Hf2TiMnAl3 [P6mm] was studied in SCAN (remark: doubtful), where its net spin moment equals 0.3 μB per atom.